Calculations on Al1 Au1 Cu2 (space group F4̄3m, cubic) with r2SCAN meta-GGA yield a density of states within about 0.2 eV of the Fermi level of 0.249 states/eV per atom, a mean Fermi velocity of 12.84 10⁵ m/s and an energy relative to the P4/mmm structure of 5.25 meV/atom.

Calculations on a Srᵢ center in rocksalt strontium monotelluride with r2SCAN+rVV10 with HSE06 band edges (remark: further charges may be stable) yield a transition level above valence band (+2/+1) of 2.27 eV, a transition level below conduction band (+2/+1) of 0.18 eV, a transition level above valence band (+1/0) of 2.40 eV and a transition level below conduction band (+1/0) of 0.05 eV.